Calculations on Ta$_{4}$RhPt$_{7}$ [C2] with r2SCAN yield a volume of the conventional unit cell of 376.8 Å³ and a number of atoms in the cell of 24.
Calculations on rock-salt ZnTe [Fm-3m] with r2SCAN yield a unit cell volume (8 atoms) of 187.8 Å³ and a volume per atom of 23.48 Å³.
With r2SCAN, we obtain for LiBGeO4 [I-4] a unit cell volume of 140.0 Å³ and a number of formula units Z of 2.
Calculations on GaScO3 [R3] with PBEsol yield a unit-cell volume (hexagonal axes, 30 atoms) of 330.4 Å³.
With r2SCAN, we obtain for Mg$_{8}$SeTe$_{7}$ [R3m] a unit cell volume (hexagonal axes) of 1570 Å³ and a number of formula units Z of 3.
Calculations on MgZnSe2 [P3m1] with MACE-MPA-0+D3(BJ) (machine-learned potential) yield a volume of the conventional unit cell of 98.04 Å³ and a number of formula units Z of 1.
Calculations on La2Pd4P3 [I-4m2] with HISS+SOC yield a cell volume V of 336.0 Å³ and a number of formula units Z of 2.
With MACE-MPA-0 (machine-learned potential), we obtain for Ge$_{3}$C [P6$_{3}$mc] a unit cell volume (Z = 2) of 135.4 Å³.
Calculations on Nb$_{2}$TaCN$_{2}$ [P3m1] with MACE-MPA-0 (machine-learned potential) yield a volume of the unit cell (Z = 1) of 67.07 Å³.
With r2SCAN, we obtain for NbAs (niobium monoarsenide) [I4$_{1}$md] a cell volume (8 atoms) of 140.6 Å³.
Calculations on Mg4CdZnO6 [P2/m] with PET-MAD-S 1.6 (machine-learned potential) yield a unit cell volume (12 atoms) of 120.4 Å³.
Calculations on NbSSe [R3m] with rev-vdW-DF2 yield a volume of the conventional unit cell (hexagonal axes, Z = 3) of 187.8 Å³ and a volume per atom of 20.87 Å³.
Calculations on Cd$_{3}$Zn$_{3}$Te$_{4}$Se$_{2}$ [Cm] with Stillinger-Weber (force field) yield a unit cell volume of 695.5 Å³, a number of formula units Z of 2 and a volume per atom of 28.98 Å³.
Calculations on NbCr$_{5}$B$_{3}$ [Pmma] with PBE yield a unit cell volume of 184.3 Å³ and a number of formula units Z of 2.
With SCAN, we obtain for zinc-blende CdSe [F-43m] a unit-cell volume of 228.6 Å³, a number of formula units Z of 4 and a volume per atom of 28.57 Å³.
Calculations on ZrVC [R3m] with LDA yield a conventional cell volume (hexagonal axes) of 119.5 Å³, a number of atoms in the cell of 9 and a volume per atom of 13.28 Å³.